Calculated properties

Q: What does r2SCAN, at 300 K with vibrations give for rhombohedral AgLaO2 [R-3m, #166]?
A: The vibrationally corrected r²SCAN volume at 300 K is 19.54 Å³/atom.

Task: estimate the r2SCAN, at 300 K with vibrations result for cubic TiW3 [Fm-3m, #225].
Answer: vibrationally corrected r²SCAN volume at 300 K 15.86 Å³/atom

Task: estimate the r2SCAN, at 300 K with vibrations result for orthorhombic La2Ir3Al9 [Cmcm, #63].
Answer: vibrationally corrected r²SCAN volume at 300 K 17.62 Å³/atom

Q: What does r2SCAN+rVV10, at 300 K with vibrations give for rock-salt SnAs [Fm-3m]?
A: The vibrationally corrected r²SCAN volume at 300 K is 23.83 Å³/atom.